Calculated properties

Formula  Symmetry  Case  Theory  Result
Be3Pt2Sc  P6/mmm, no. 191  -  DFT-r2SCAN  ρ 9.61 g/cm^3; DOS(E_F) 0.444 per eV per atom
InCdTi4C2  P-6m2, no. 187  -  DFT-r2SCAN  ΔE_f -0.71 eV/atom
magnesium carbodiimide  R-3m, no. 166  under biaxial strain of -1.2% in the (0001) plane  DFT-PBE  electron effective mass m* 0.92 m0
BiLaO2Cl2  P4/nmm, no. 129  -  r2SCANh  average volume per atom 19.2 Å3/atom
beta-carborundum  -  +1% [110] uniaxial strain  PET-MAD-S 1.6 (machine-learned potential)  strain energy per atom 1.274 meV/atom; tension-positive uniaxial stress 4.026 GPa
CrNiRh  Imma  -  DFT-r2SCAN  total magnetic moment per atom 0.00 Bohr magnetons per atom
Mo2WTa  F-43m, no. 216  -  DFT-r2SCAN  softest optical mode frequency at q = 0 (negative if unstable) 188.3 cm⁻¹; λ_ep 0.244; average distance an electron travels between collisions at 300 K 18.39 nm
rocksalt barium monosulfide  Fm-3m, no. 225  under biaxial strain of +1.5% in the (111) plane  RPBE  electron effective mass m* 0.47 m0